Simulation summary

Formula & Space group & Case & Functional & N adsorption energy from a machine-learned potential (geometry optimized with that potential, not DFT) [eV] \\
\hline
LiTi2Os3Si3 & Amm2 & (011) surface & learned potential, on a structure that it relaxed and DFT didn't & -1.65 \\